optPBE-vdW gives Hg2SeTe (Fdd2, no. 43) a unit cell volume of 1096 Å³ and a number of formula units Z of 8.
r2SCAN predicts that technetium silicide (Tc3Si) (Immm, no. 71) has a unit-cell volume (8 atoms) of 108.0 Å³.